{"compound": "Al3GaN4", "space_group": "No. 6", "method": "r2SCAN meta-GGA", "elastic shear modulus [GPa]": 127, "Young's modulus of elasticity [GPa]": 317}
{"compound": "AuBaCaN", "space_group": "No. 63", "method": "r2SCAN meta-GGA", "elastic shear modulus [GPa]": 25.9, "Young's modulus of elasticity [GPa]": 66.1, "ν": 0.27, "mass density [g/cm³]": 6.80, "bulk modulus (K) [GPa]": 46.2, "universal elastic anisotropy (AU)": 0.67}
{"compound": "tricalcium silicate", "space_group": "No. 186", "method": "r2SCAN meta-GGA", "elastic shear modulus [GPa]": 56, "Young's modulus of elasticity [GPa]": 142, "experiment": "Ca3SiO5 (phase not stated): Young's modulus = 135 GPa"}
{"compound": "O24P6SbTa3", "space_group": "No. 146", "method": "r2SCAN meta-GGA", "elastic shear modulus [GPa]": 31.4, "Young's modulus of elasticity [GPa]": 79.3, "ν": 0.26, "mass density [g/cm³]": 4.17, "bulk modulus (K) [GPa]": 55.0, "universal elastic anisotropy (AU)": 1.5}
{"compound": "TiNi4P2", "space_group": "P42/mnm", "method": "r2SCAN meta-GGA", "elastic shear modulus [GPa]": 78.3, "Young's modulus of elasticity [GPa]": 209, "ν": 0.33, "mass density [g/cm³]": 7.09, "bulk modulus (K) [GPa]": 208, "universal elastic anisotropy (AU)": 0.19}
{"compound": "Al2NRhTi3", "space_group": "No. 227", "method": "r2SCAN meta-GGA", "elastic shear modulus [GPa]": 114, "Young's modulus of elasticity [GPa]": 283, "ν": 0.24, "mass density [g/cm³]": 5.54, "bulk modulus (K) [GPa]": 185, "universal elastic anisotropy (AU)": 0.02}
{"compound": "AgCaF6Ir", "space_group": "No. 163", "method": "r2SCAN meta-GGA", "elastic shear modulus [GPa]": 10.4, "Young's modulus of elasticity [GPa]": 28.9, "ν": 0.38, "mass density [g/cm³]": 5.55, "bulk modulus (K) [GPa]": 27.2, "universal elastic anisotropy (AU)": 3.3}
{"compound": "AgTaZr", "space_group": "No. 129", "method": "r2SCAN meta-GGA", "elastic shear modulus [GPa]": 51.8, "Young's modulus of elasticity [GPa]": 138, "ν": 0.33, "mass density [g/cm³]": 11, "bulk modulus (K) [GPa]": 136, "universal elastic anisotropy (AU)": 0.46}
{"compound": "CuInSe4Zn2", "space_group": "No. 121", "method": "r2SCAN meta-GGA", "elastic shear modulus [GPa]": 26.6, "Young's modulus of elasticity [GPa]": 70.0, "ν": 0.32, "mass density [g/cm³]": 5.49, "bulk modulus (K) [GPa]": 63.4, "universal elastic anisotropy (AU)": 0.89}
{"compound": "Au2Ga9Y3", "space_group": "No. 71", "method": "r2SCAN meta-GGA", "elastic shear modulus [GPa]": 45.7, "Young's modulus of elasticity [GPa]": 117, "ν": 0.28, "mass density [g/cm³]": 8.12, "bulk modulus (K) [GPa]": 89.6, "universal elastic anisotropy (AU)": 0.34}
{"compound": "Al2Mn2V3", "space_group": "No. 166", "method": "r2SCAN meta-GGA", "elastic shear modulus [GPa]": 95.5, "Young's modulus of elasticity [GPa]": 225, "ν": 0.18, "mass density [g/cm³]": 5.51, "bulk modulus (K) [GPa]": 115, "universal elastic anisotropy (AU)": 0.38}
{"compound": "MnS4ZnZr", "space_group": "No. 74", "method": "r2SCAN meta-GGA", "elastic shear modulus [GPa]": 31.2, "Young's modulus of elasticity [GPa]": 82.2, "ν": 0.32, "mass density [g/cm³]": 3.94, "bulk modulus (K) [GPa]": 75.6, "universal elastic anisotropy (AU)": 0.53}